{"formula": "Zr3TiS4Se4", "sg": "Cm", "xc": "r2SCAN+D3(BJ)", "unit cell volume [Å³]": 564.7, "number of atoms in the cell": 24}
{"formula": "RuTi2O", "sg": "P4/nmm", "xc": "r²SCAN", "cell volume [Å³]": 312.0, "number of formula units Z": 6, "volume per atom [Å³]": 13.00}
{"formula": "C14H18Ag2Cl4N2", "sg": "C2/m", "xc": "rVV10", "unit-cell volume [Å³]": 887.7, "number of atoms in the cell": 80}
{"formula": "InZn2AgSc4", "sg": "R-3m", "xc": "r²SCAN", "unit cell volume (hexagonal axes, 24 atoms) [Å³]": 479.1}
{"formula": "ScGaTe2Se", "sg": "Pnma", "xc": "r2SCAN+rVV10", "cell volume V [Å³]": 596.4, "number of atoms in the cell": 20, "volume per atom [Å³]": 29.82}
{"formula": "Pb2SeS3", "sg": "Pma2", "xc": "r²SCAN", "cell volume [Å³]": 296.3, "number of formula units Z": 2}
{"formula": "Mo3VN4", "sg": "P-6m2", "xc": "r2SCAN+SOC", "cell volume V (8 atoms) [Å³]": 76.88}
{"formula": "ordered Mg0.625Cd0.375", "sg": "Cmmm", "xc": "r²SCAN", "unit-cell volume [Å³]": 339.7, "number of atoms in the cell": 16}
{"formula": "Pt2Ta2C", "sg": "P-3m1", "xc": "r²SCAN", "volume of the unit cell [Å³]": 72.75, "number of atoms in the cell": 5, "volume per atom [Å³]": 14.55}
{"formula": "Pt2Co", "sg": "P63mc", "xc": "GGA-PBEsol", "volume of the unit cell [Å³]": 82.86, "number of atoms in the cell": 6}
{"formula": "BiSbO4", "sg": "Cmc21", "xc": "r²SCAN", "cell volume V [Å³]": 320.2, "number of formula units Z": 4}
{"formula": "IrBa2N6", "sg": "Fm-3m", "xc": "MS-PBEl", "volume of the unit cell [Å³]": 554.0, "number of atoms in the cell": 36}
{"formula": "ordered HgSe0.75Te0.25", "sg": "R3m", "xc": "r2SCAN+SOC", "volume of the conventional unit cell (hexagonal axes) [Å³]": 736.0, "number of atoms in the cell": 24}
{"formula": "Ti3SiO8", "sg": "C2/m", "xc": "r²SCAN", "volume of the unit cell (Z = 2) [Å³]": 234.0}
{"formula": "Zn2TaTi", "sg": "P4/mmm", "xc": "r²SCAN", "volume of the conventional unit cell [Å³]": 62.16, "number of formula units Z": 1, "volume per atom [Å³]": 15.54}
{"formula": "Ga2Zn2Au", "sg": "Ccc2", "xc": "GGA-PBE", "cell volume V (Z = 4) [Å³]": 364.7}
{"formula": "Rh2ThEuH6", "sg": "Fm-3m", "xc": "r²SCAN", "unit-cell volume [Å³]": 419.6, "number of atoms in the cell": 40, "volume per atom [Å³]": 10.49}
{"formula": "K2NaH2F", "sg": "Cm", "xc": "SevenNet-0 (machine-learned potential)", "cell volume (24 atoms) [Å³]": 459.9}
{"formula": "sulvanite-type TaCu3Te4", "xc": "GGA-PBEsol", "unit cell volume (Z = 1) [Å³]": 201.5}
{"formula": "Sn2CuAg", "sg": "Pmma", "xc": "RPBE", "unit cell volume [Å³]": 179.7, "number of atoms in the cell": 8, "volume per atom [Å³]": 22.46}
{"formula": "ZrHf7C2N2", "sg": "Pmm2", "xc": "MACE-MPA-0 (machine-learned potential)", "unit cell volume (12 atoms) [Å³]": 192.6, "volume per atom [Å³]": 16.05}
{"formula": "Ca3Na3P2Sb", "sg": "P-62m", "xc": "r²SCAN", "conventional cell volume [Å³]": 221.2, "number of atoms in the cell": 9}
{"formula": "wurtzite CdTe", "xc": "GGA-PBEsol", "unit-cell volume [Å³]": 136.7, "number of atoms in the cell": 4}
{"formula": "Sc2Mn3Fe", "sg": "R-3m", "xc": "r²SCAN", "remark": "doubtful", "conventional cell volume (hexagonal axes, Z = 3) [Å³]": 254.6}